DFT results

## cubic Ta₈CN₇ in Fm-3m
DFT-r2SCAN results
Bader volume averaged over Ta sites: 10.9 Å3
Bader volume averaged over C sites: 10.5 Å3
Bader volume averaged over N sites: 10.5 Å3

## monoclinic Cu₃Nb(PO₄)₄ in Pm
DFT-HSE06 results
calculated energy gap for one spin direction: 3.42 eV

## Mg5Ag2In2 in Cmce
DFT-r2SCAN results
ωp: 5.66 eV
RMS Fermi velocity: 8.66 ×10⁵ m/s
ρλ: 14.3 ×10⁻¹⁶ Ω m²
minimum plasma frequency: 5.24 eV
ωp,max: 6.15 eV
resistivity × MFP along the best axis: 12.1 ×10⁻¹⁶ Ω m²

## monoclinic KPrPdO₃ in C2/m
DFT-r2SCAN results
E_form: -2.1 eV atom⁻¹

## KPb5ScO12 in C2/m
DFT-r2SCAN results
bulk modulus K: 70 GPa

## monoclinic Y₆IrS₅ in C2/m
DFT-r2SCAN results
average volume per atom: 22 Å³/atom

## hexagonal HfMn₆Sn₆ (10-10) in P6/mmm
DFT-r2SCAN results
surface energy σ: 1.0 J m-2

## β-In₂S₃ (001) covered by B2 YAg (100)
r2SCAN+rVV10 with HSE06 band edges results
remark: this method failed a lab check: a barrier's change between two metals on one substrate
electron injection barrier: -0.17 eV
hole injection barrier: 2.10 eV

## A-site-ordered perovskite SrCu₃Sn₄O₁₂
DFT-r2SCAN results
single-axis rms displacement u_rms (Sr, 0 K): 0.037 Å
single-axis rms displacement u_rms (Cu, 0 K): 0.039 Å
single-axis rms displacement u_rms (Sn, 0 K): 0.029 Å
single-axis rms displacement u_rms (O, 0 K): 0.054 Å

## monoclinic K₂LiVO₄ in C2/m, p-type carriers
HSE06 with spin–orbit coupling results
remark: The holes are so heavy that they may hop rather than move in bands, which the calculation assumes
maximum PF/τ at 300 K: 5.8 ×10¹⁰ W/(m K² s)
maximum PF/τ at 600 K: 9.9 ×10¹⁰ W/(m K² s)
maximum PF/τ at 900 K: 11 ×10¹⁰ W/(m K² s)

## hexagonal Y₂Rh₃Zn in P6₃/mmc
DFT-r2SCAN results
unscreened plasma energy of the conduction electrons: 3.35 eV
smallest principal Drude plasma energy ħω_p: 3.29 eV
Q_LSP (−ε′/ε″) at 633 nm: 0.09
fraction of incident sunlight absorbed by an opaque specimen: 39 %
daylight transmission at 10 nm thickness: 20 %
hyperbolic bandwidth: 0.00 eV

## rhombohedral Tl₂AgPu₃O₁₂ in R-3m
r2SCAN+U results
average volume per atom: 16 Å³/atom

## monoclinic CrTi₂S₆ in C2/m, at 600 K
r2SCAN+rVV10 results
median MFP of heat-carrying phonons: 24 nm
κ-weighted median phonon speed: 3.5 km s⁻¹
thermal-conductivity-weighted median phonon lifetime: 6.0 ps

## Sr2NiZrO6 in Fm-3m
DFT-HSE06 results
calculated lowest direct bandgap: 2.25 eV
calculated Eg (with SOC): 2.24 eV

## tetragonal Mg₂Rh₅CuSi₂ in P4/mbm
DFT-r2SCAN results
optical absorption per unit volume of a small spherical particle in water between 400 and 700 nm: 19 μm²/μm³
optical absorption per unit volume of a small spherical particle in water between 700 and 1350 nm: 5.7 μm²/μm³

## C8H24F6N7NiP in P-1
r2SCAN+rVV10 results
shear modulus G: 10.1 GPa
modulus of elasticity: 25.4 GPa
ν: 0.25
mass density: 1.84 g/cm3
K: 16.4 GPa
universal elastic anisotropy index: 1.0

## hexagonal CsDyS₂ in P6₃/mmc, p-type carriers
DFT-HSE06 results
maximum PF/τ at 300 K: 13 ×10¹⁰ W/(m K² s)
maximum PF/τ at 600 K: 26 ×10¹⁰ W/(m K² s)
maximum PF/τ at 900 K: 43 ×10¹⁰ W/(m K² s)

## monoclinic Ba₄Sn₂O in P2₁/m
DFT-r2SCAN results
remark: may be too low, without LO-TO splitting
max. phonon frequency: 333 1/cm

## tetragonal Ta₄Nb₄W in I4/mmm
DFT-r2SCAN results
absorptive part of the interband relative permittivity at 3 eV: 19
absorptive part of the interband relative permittivity at 5 eV: 21

## rhombohedral Ba₈SbP₃Br₄ in R-3m
r2SCAN+rVV10 results
Ba–P nearest-neighbor distance: 3.20 Å
Ba–Sb nearest-neighbor distance: 3.32 Å
Ba–Br nearest-neighbor distance: 3.42 Å

## half-Heusler HfRhSb in F-43m, at 600 K
DFT-r2SCAN results
κ_lat: 8.9 W m⁻¹ K⁻¹
isotopically pure lattice thermal conductivity: 9.0 W m⁻¹ K⁻¹
lattice thermal conductivity of a polycrystal with 100 nm grains: 6.2 W m⁻¹ K⁻¹
lattice heat diffusivity: 4.5 mm²/s
CV: 2.00 MJ/(m³ K)
anharmonic phonon line width in % of frequency (heat-capacity-weighted average): 1.0

## orthorhombic Ba₃SrSn₂RuO₁₀ (1 1 3) in Cmc2₁
DFT-r2SCAN results
remark: on the second side of (113), O next to Ba and Sr, H to O
EFS(H₂O dissociation, adjacent fragments, r²SCAN): -1.16 eV

## Rb2CdF4 in I4/mmm, -0.8% biaxial strain in the (001) plane
DFT-r2SCAN results
calculated min. direct gap: 5.685 eV

## monoclinic CsH₅I₂O₆F₄ in P2₁/c
DFT-r2SCAN results
distance to the convex hull: 0.0 meV atom⁻¹
E_coh per atom: 3.20 eV atom⁻¹
mass density: 3.78 g/cm3
formation energy with SOC: -1.228 eV atom⁻¹